Computed values

SrPt3Ga2 (No. 191)
functional: r2SCAN meta-GGA
density ρ: 12.24 g/cm^3
cohesive energy E_c: 5.03 eV atom⁻¹
density of states at the Fermi level: 0.21 per eV per atom

Ni2RuGa3 (No. 164)
functional: DFT-LDA
remark: doubtful: it includes the strain energy of another functional's geometry
ΔE_f: -0.35 eV atom⁻¹

SrSc2Po4 (No. 13)
functional: r2SCAN+rVV10
ΔE_f: -1.27 eV atom⁻¹

thallium difluorophosphate (No. 2)
functional: rev-vdW-DF2
energy cost of exfoliation per unit area (ΔE_exf): 11.5 meV Å⁻²